Computed values

DFT (r2SCAN) gives Ti3B4 (space group Immm, no. 71) a Cp at 300 K of 116.9 J/(mol K), a specific heat (300 K) of 0.627 kJ/(kg K) and an electronic contribution to the heat capacity of 1.4 J/(mol K).

DFT (r2SCAN) gives Al3Ti2Sc (space group Imma, no. 74) an energy above the convex hull of 25 meV per atom, a cohesive energy (E_coh) of 4.46 eV per atom, a N(EF) of 0.58 per eV per atom, a bare linear specific-heat coefficient γb of 8.22 mJ/(mol K²) and a density of 3.57 g/cm3.

r2SCAN+rVV10 predicts that C8H6O2N2S4 (space group P-1, no. 2) has a constant-volume heat capacity at 50 K of 59 J/(mol K), a constant-volume heat capacity at 100 K of 117 J/(mol K), a constant-volume heat capacity at 200 K of 198 J/(mol K), a constant-volume heat capacity at 298 K of 255 J/(mol K), a constant-volume heat capacity at 600 K of 378 J/(mol K) and a constant-volume heat capacity at 1000 K of 453 J/(mol K).

DFT (r2SCAN) gives Cu2Pt5 (space group C2/c, no. 15) an energy above the convex hull of 78 meV per atom, a cohesive energy (E_coh) of 5.24 eV per atom, a N(EF) of 0.91 per eV per atom, a bare linear specific-heat coefficient γb of 15.05 mJ/(mol K²), a density of 18.18 g/cm3 and a formation energy with SOC of -0.063 eV per atom.

PBEsol+DMFT predicts that V2CO (space group P6_3/mmc, no. 194) (strained +3.6% in shear between [0001] and [1-100]) has a Sommerfeld parameter γ of 6.104 mJ/(mol K²).

In experiments on NbB2 (P6/mmm), the Sommerfeld coefficient is 2.361 mJ/(mol K²). DFT (r2SCAN) predicts that AlB2-type niobium diboride (space group P6/mmm, no. 191) has a SC gap of 2.0 meV, a relative variation of the superconducting energy gap Δ of 50 %, a London length λL of 31 nm, a coherence length of 53 nm, a phonon-enhanced Sommerfeld coefficient of 4.2 mJ/(K² mol of formula units) and a sum of the spin-up and spin-down DOS at the Fermi energy of 0.33 per eV per atom.

PBEsol+DMFT predicts that Ta4Ti3 (space group P6/mmm) has a Sommerfeld parameter γ of 31.955 mJ/(mol K²).

r2SCAN+rVV10 gives TaBiTe2 (space group P1, no. 1) an energy above the convex hull of 76 meV per atom, a cohesive energy (E_coh) of 4.22 eV per atom, a N(EF) of 0.28 per eV per atom, a bare linear specific-heat coefficient γb of 2.64 mJ/(mol K²), a density of 9.26 g/cm3 and a formation energy with SOC of -0.249 eV per atom.

DFT (r2SCAN) predicts that CoTiP (space group Pnma, no. 62) has a constant-volume heat capacity at 50 K of 4.8 J/(mol K), a constant-volume heat capacity at 100 K of 24.9 J/(mol K), a constant-volume heat capacity at 200 K of 52.8 J/(mol K), a constant-volume heat capacity at 298 K of 63.3 J/(mol K), a constant-volume heat capacity at 600 K of 71.7 J/(mol K) and a constant-volume heat capacity at 1000 K of 73.8 J/(mol K).

r2SCAN+U predicts that Cu3ZnFe4O12 (space group Im-3) has an energy above the convex hull of 132 meV per atom, a N(EF) of 0.19 per eV per atom, a bare linear specific-heat coefficient γb of 9.0 mJ/(mol K²) and a density of 5.72 g/cm3.

r2SCAN, harmonic predicts that AlNi4Si3 (space group P-6m2, no. 187) has an ω_upper/ω_lower of the lowest phonon gap (r2SCAN, 1 if none) of 1.17, a zero-point energy EZP from r2SCAN phonons of 45.7 meV per atom and a vibrational contribution to the entropy at 298 K using the r²SCAN functional of 196.8 J/(mol K).

DFT (r2SCAN) gives LaCa12Sr3 (space group P4/mmm, no. 123) an energy above the convex hull of 26 meV per atom, a cohesive energy (E_coh) of 2.12 eV per atom, a N(EF) of 1.03 per eV per atom, a bare linear specific-heat coefficient γb of 38.7 mJ/(mol K²) and a density of 2.01 g/cm3.